{"formula": "C4H7N2O3PZn", "sg": "P212121", "xc": "r²SCAN+rVV10", "cell volume V [Å³]": 705.6, "number of atoms in the cell": 72}
{"formula": "MoTeS", "sg": "R3m", "xc": "r²SCAN+rVV10", "unit cell volume (hexagonal axes, Z = 3) [Å³]": 193.0}
{"formula": "YMg2Bi2", "sg": "P-3m1", "xc": "r²SCAN+rVV10", "unit cell volume [Å³]": 142.9, "number of formula units Z": 1, "volume per atom [Å³]": 28.58}
{"formula": "RbKLi2Se2", "sg": "P4mm", "xc": "TM", "remark": "doubtful: the cell isn't fully relaxed", "unit cell volume (6 atoms) [Å³]": 149.1}
{"formula": "PtCu2Au7AlO2", "sg": "P3m1", "xc": "r2SCAN", "cell volume (Z = 1) [Å³]": 190.1}
{"formula": "AlVC2", "sg": "P3m1", "xc": "PET-OMAD-S (machine-learned potential)", "unit cell volume (Z = 2) [Å³]": 83.24}
{"formula": "hafnium monosulfide", "sg": "P63mc", "xc": "PBEsol", "conventional cell volume [Å³]": 80.08, "number of atoms in the cell": 4, "volume per atom [Å³]": 20.02}
{"formula": "lutetium pyrosilicate", "sg": "C2/m", "xc": "HSE06", "unit cell volume [Å³]": 277.6, "number of atoms in the cell": 22}